DFT results

| Crystal | Space group | System | Theory | Remark | Result |
|---|---|---|---|---|---|
| monoclinic HfO2 | P2_1/c | Sn–Cu defect pair (Sn_Hf–Cu_i) | HSE06 | some electrons of Sn_Hf–Cu_i(-3) may be the host's own; the host may rearrange around Sn_Hf–Cu_i(-3) | binding energy (positive if they attract) (Sn_Hf(-2) + Cu_i(-1) → Sn_Hf–Cu_i(-3)) 0.19 eV |
| alpha-BeO | - | oxygen divacancy (Va_O–Va_O) | HSE06 | v_O–v_O(+4) may not be converged | binding energy (positive if they attract) (Fermi level at the valence band's top) -2.25 eV |
| β-Ga2O3 | C2/m | Li–Ti defect pair (Li_Ga–Ti_Ga) | PBE0 | - | binding energy (positive if they attract) (Li_Ga(+1) + Ti_Ga(+1) → Li_Ga–Ti_Ga(+2)) 0.00 eV; binding energy (positive if they attract) (Li_Ga(0) + Ti_Ga(+1) → Li_Ga–Ti_Ga(+1)) 0.52 eV; binding energy (positive if they attract) (Li_Ga(-1) + Ti_Ga(+1) → Li_Ga–Ti_Ga(0)) 0.86 eV; binding energy (positive if they attract) (Li_Ga(-2) + Ti_Ga(+1) → Li_Ga–Ti_Ga(-1)) 1.30 eV |
| InGaZnO4 | P2/m | Ga–N defect pair (Ga_Zn–N_O), ordered arrangement of the alloy atoms | PBE0 | - | binding energy (positive if they attract) (Ga_Zn(+1) + N_O(0) → Ga_Zn–N_O(+1)) 0.13 eV; binding energy (positive if they attract) (Ga_Zn(+1) + N_O(-1) → Ga_Zn–N_O(0)) 0.87 eV |
| beta-Si3N4 | - | Hf–O defect pair (Hf_Si–O_N) | HSE06 | - | binding energy (positive if they attract) (Hf_Si(0) + O_N(+1) → Hf_Si–O_N(+1)) 0.71 eV |
| wurtzite GaN | P63mc | Ge on Ga's site next to interstitial F | HSE06 | F_i can rearrange into a lower defect | binding energy (positive if they attract) (Fermi level at the valence band's top) -0.56 eV; binding energy (positive if they attract) (Fermi level at mid-gap) 0.48 eV; binding energy (positive if they attract) (Fermi level at the conduction band's bottom) 0.48 eV; binding energy (positive if they attract) (between neutral defects) 3.00 eV |
| monoclinic ZrO2 | P21/c | N on O's site next to Ta on Zr's site | PBE0 | N_O–Ta_Zr(+6) may not be converged | binding energy (positive if they attract) (N_O(+5) + Ta_Zr(+1) → N_O–Ta_Zr(+6)) -1.12 eV |
| bixbyite In2O3 | Ia-3 | Zn–Zn defect pair (Zn_In–Zn_In) | PBE0 | the host may rearrange around Zn_In–Zn_In(+2); the host may rearrange around Zn_In(+1) | binding energy (positive if they attract) (Zn_In(+1) + Zn_In(+1) → Zn_In–Zn_In(+2)) 1.02 eV |
| HfZrO4 | Pc | F–Si defect pair (F_O–Si_Hf), ordered arrangement of the alloy atoms | HSE06 | some electrons of F_O–Si_Hf(-5) may be the host's own; F_O–Si_Hf(-5) may not be converged; some electrons of Si_Hf(-2) may be the host's own | binding energy (positive if they attract) (Fermi level at the conduction band's bottom) 0.91 eV |
| wurtzite ZnO | P63mc | In on Zn's site next to N on O's site | HSE06 | - | binding energy (positive if they attract) (In_Zn(+1) + N_O(0) → In_Zn–N_O(+1)) 0.10 eV; binding energy (positive if they attract) (In_Zn(+1) + N_O(-1) → In_Zn–N_O(0)) 0.91 eV |
| rutile GeO2 | P42/mnm | N on O's site next to Si on Ge's site | PBE0 | N_O–Si_Ge(+4) has rearranged away from the named sites; the host may rearrange around N_O(+4) | binding energy (positive if they attract) (N_O(+4) + Si_Ge(0) → N_O–Si_Ge(+4)) 1.70 eV |
| zircon-type HfSiO4 | - | N–H defect pair (N_O–H_i) | PBE0 | N_O–H_i(-2) is lower with its parts further apart | binding energy (positive if they attract) (N_O(-1) + H_i(-1) → N_O–H_i(-2)) -0.48 eV |
| 2H-MoS2 | P6_3/mmc | F–O defect pair (F_S–O_S) | HSE06 | - | binding energy (positive if they attract) (Fermi level at the valence band's top) 0.31 eV; binding energy (positive if they attract) (Fermi level at mid-gap) 0.32 eV; binding energy (positive if they attract) (Fermi level at the conduction band's bottom) 0.28 eV; binding energy (positive if they attract) (between neutral defects) 0.32 eV |
| 2H-AlN | - | B–Li defect pair (B_Al–Li_Al) | r²SCAN | - | binding energy (positive if they attract) (B_Al(0) + Li_Al(0) → B_Al–Li_Al(0)) 0.52 eV; binding energy (positive if they attract) (B_Al(0) + Li_Al(-1) → B_Al–Li_Al(-1)) 0.40 eV; binding energy (positive if they attract) (B_Al(0) + Li_Al(-2) → B_Al–Li_Al(-2)) 0.19 eV |
| 4H-SiC | P63mc | B on C's site next to interstitial O | HSE06 | - | binding energy (positive if they attract) (B_C(+1) + O_i(+1) → B_C–O_i(+2)) 3.20 eV; binding energy (positive if they attract) (B_C(0) + O_i(+1) → B_C–O_i(+1)) 3.26 eV; binding energy (positive if they attract) (B_C(-1) + O_i(0) → B_C–O_i(-1)) 0.59 eV |
| bixbyite Sc2O3 | - | Al–Mg defect pair (Al_Sc–Mg_Sc) | r²SCAN | - | binding energy (positive if they attract) (Al_Sc(0) + Mg_Sc(-1) → Al_Sc–Mg_Sc(-1)) -0.08 eV |
| 2H-WSe2 | P63/mmc | vacancy of Se next to a vacancy of Se | HSE06 | - | binding energy (positive if they attract) (Fermi level at the valence band's top) 0.52 eV; binding energy (positive if they attract) (Fermi level at mid-gap) 0.52 eV; binding energy (positive if they attract) (Fermi level at the conduction band's bottom) 0.31 eV; binding energy (positive if they attract) (between neutral defects) 0.52 eV |
| cubic GaAs | - | Ga–Sn defect pair (Ga_As–Sn_Ga) | HSE06 | Ga_As–Sn_Ga(+1) can rearrange into a lower defect | binding energy (positive if they attract) (Fermi level at the valence band's top) 0.30 eV |
| α-Al2O3 | R-3c | Ga on Al's site next to Ti on Al's site | HSE06 | - | binding energy (positive if they attract) (Fermi level at the valence band's top) -0.12 eV; binding energy (positive if they attract) (Fermi level at mid-gap) 0.05 eV; binding energy (positive if they attract) (between neutral defects) 0.04 eV |
| alpha-quartz SiO2 | P3_221 | C–H defect pair (C_Si–H_i) | HSE06 | - | binding energy (positive if they attract) (Fermi level at the valence band's top) 0.38 eV; binding energy (positive if they attract) (Fermi level at mid-gap) 1.18 eV; binding energy (positive if they attract) (between neutral defects) 1.68 eV |
| rutile SnO2 | P42/mnm | Ta on Sn's site next to a vacancy of O | HSE06 | - | binding energy (positive if they attract) (Fermi level at the valence band's top) -0.77 eV; binding energy (positive if they attract) (Fermi level at mid-gap) -0.77 eV; binding energy (positive if they attract) (Fermi level at the conduction band's bottom) -0.41 eV; binding energy (positive if they attract) (between neutral defects) -0.41 eV |
| rock-salt MgO | - | Ga–Sc defect pair (Ga_Mg–Sc_Mg) | PBE0 | - | binding energy (positive if they attract) (Ga_Mg(+1) + Sc_Mg(+1) → Ga_Mg–Sc_Mg(+2)) -0.48 eV; binding energy (positive if they attract) (Ga_Mg(-1) + Sc_Mg(+1) → Ga_Mg–Sc_Mg(0)) 0.62 eV; binding energy (positive if they attract) (Ga_Mg(-1) + Sc_Mg(0) → Ga_Mg–Sc_Mg(-1)) 0.46 eV |
| diamond cubic Si | - | B–Na defect pair (B_Si–Na_i) | r²SCAN | - | binding energy (positive if they attract) (B_Si(-1) + Na_i(+1) → B_Si–Na_i(0)) 0.27 eV |
| diamond (C) | - | B–vacancy pair (B_C–Va_C) | HSE06 | B_C–v_C(-3) may not be converged | binding energy (positive if they attract) (Fermi level at the conduction band's bottom) -1.00 eV |
| h-BN | - | C–vacancy defect pair (C_N–Va_B) | PBE0 | C_N–v_B(-3) may not be converged; C_N–v_B can rearrange into a lower defect; v_B can rearrange into a lower defect | binding energy (positive if they attract) (C_N(-1) + v_B(-2) → C_N–v_B(-3)) -0.86 eV |